Simulation summary

[r2SCAN+D3(BJ)+SOC] orthorhombic ordered Cd0.5Hg0.25Zn0.25Te0.75S0.25 [Pmm2]: cell volume V = 240.8 Å³, number of atoms in the cell = 8
[DFT (PBEsol)] rhombohedral Hg2SeTe [R3m]: unit-cell volume (hexagonal axes) = 1525 Å³, number of formula units Z = 12, volume per atom = 31.77 Å³
[hybrid DFT (HSE06)] AgCuCdSiTe4 [I-4]: conventional cell volume = 478.9 Å³, number of formula units Z = 2
[Stillinger-Weber (force field)] monoclinic Hg6SeTe5 [Cm]: unit cell volume = 785.1 Å³, number of formula units Z = 2
[DFT (r2SCAN)] monoclinic Cu2Hf2O5 [C2/c]: conventional cell volume = 1925 Å³, number of formula units Z = 16
[vdW-DF] orthorhombic InHfF5 [Imm2]: unit cell volume = 318.4 Å³, number of formula units Z = 2
[DFT (PBE)] LiY2Sn2 [P4/mbm]: volume of the unit cell = 262.1 Å³, number of formula units Z = 2
[DFT-LDA] tetragonal silver aluminum selenide [P-4m2]: unit-cell volume = 95.20 Å³, number of atoms in the cell = 4